formula  space group  system  functional  remark  result
tetragonal Ba<sub>2</sub>Fe<sub>2</sub>OSe<sub>2</sub>F<sub>2</sub>  No. 139  T = 300 K  r²SCAN  -  frequency at which the normalised accumulated lattice thermal conductivity for 100 nm crystallites reaches 50% 74 1/cm; frequency at which the normalised accumulated lattice thermal conductivity for 100 nm crystallites reaches 90% 213 1/cm
monoclinic Yb<sub>2</sub>RhIrO<sub>6</sub>  No. 12  -  r²SCAN  -  atomic volume 11.1 Å^3/atom
monoclinic DyAg(C2O4)(SO4)·H2O  #12  -  HSE06  4f levels left out  calculated bandgap energy 4.62 eV
tetragonal La<sub>3</sub>Y  No. 139  -  r²SCAN  -  worst-axis resistivity scaling figure of merit ρ<sub>0</sub> × λ 13.5 ×10⁻¹⁶ Ω m²
triclinic C<sub>40</sub>H<sub>28</sub>N<sub>2</sub>NiO<sub>6</sub>  No. 2  -  r2SCAN+rVV10  -  H–C nearest-neighbor distance 1.08 Å; C–O nearest-neighbor distance 1.26 Å; N–C nearest-neighbor distance 1.34 Å; d<sub>NN</sub>(C–C) 1.38 Å; Ni–O nearest-neighbor distance 2.04 Å
Rh3Zn2Sn  P-3m1  -  PBEsol with spin–orbit coupling  -  resistivity at 300 K with current parallel to a 4.4 micro-ohm cm; electrical resistivity along the c axis at 300 K 6.0 micro-ohm cm
VCo2Ni5  Fmm2  -  r²SCAN  -  D(E<sub>F</sub>) 1.00 per eV per atom
tetragonal YFeRuB<sub>2</sub>  No. 119  -  r²SCAN  -  total magnetic moment per atom 0.42 Bohr magnetons per atom